ZrPd8Zn2 intermetallic (space group C2/m, No. 12); r2SCAN meta-GGA; bare plasma frequency ωpl 3.18 eV; square root of the mean-square Fermi velocity 3.21 ×10⁵ m/s; figure of merit ρ0λ 19.1 ×10⁻¹⁶ Ω m²; lowest Drude plasma frequency 2.70 eV; highest plasma frequency ωp in any direction 3.76 eV; ρ0λ along the best axis 15.9 ×10⁻¹⁶ Ω m²
Ga8N7O (space group P3m1, No. 156); r2SCAN meta-GGA; magnetic moment 0.00 Bohr magnetons per atom
KLa(NH2)4 (space group C2/c); r2SCAN meta-GGA; K 3p orbital occupancy per atom 6.0; barycentre of the filled part of the K 3p band referenced to the valence band edge Ev -12.74 eV; La 5d orbital occupancy per atom 1.2; barycentre of the filled part of the La 5d band referenced to the valence band edge Ev -2.22 eV; La 4f orbital occupancy per atom 0.2; barycentre of the filled part of the La 4f band referenced to the valence band edge Ev -1.22 eV
lanthanum magnesium germanide LaMg4Ge2 (space group P42/mnm, No. 136); r2SCAN meta-GGA; zz component of the La electric-field-gradient tensor in its principal axis system 4.59 ×10²¹ V/m²; asymmetry parameter η of the La EFG tensor 0.14; magnitude of e²qQ/h at the La site 22.9 MHz; max. NQR freq. (La) 4.89 MHz; zz component of the Mg electric-field-gradient tensor in its principal axis system -0.34 ×10²¹ V/m²; asymmetry parameter η of the Mg EFG tensor 0.00